{"formula": "trigonal TaB₂Se₄", "sg": "P3m1", "xc": "r2SCAN meta-GGA", "volume of the conventional unit cell (Z = 1) [Å³]": 137.3, "volume per atom [Å³]": 19.61}
{"formula": "monoclinic CuHgPCl", "sg": "P2₁/c", "xc": "r2SCAN+rVV10", "volume of the conventional unit cell (16 atoms) [Å³]": 348.2}